DFT results

r²SCAN gives calcite lutetium borate (R-3c) (remark: without LO-TO splitting) a highest optical phonon frequency at Γ of 1248 cm-1.
r²SCAN predicts that Na5NiO3Se (Pmc21) has a formation energy of -1.3 eV atom⁻¹.
r2SCAN+rVV10 gives KBH4 (potassium tetrahydroborate) (P63mc) a net spin moment of 0.0 Bohr magnetons per atom.
r²SCAN gives ThMn2 (P63/mmc) (spins ferromagnetic) a DOS near E_F (about ±0.4 eV) of 0.951 states/eV per atom, an electron spin polarization in an energy window around E_F of -6.52 % and a maximum site-projected spin moment of 2.624 μ_B.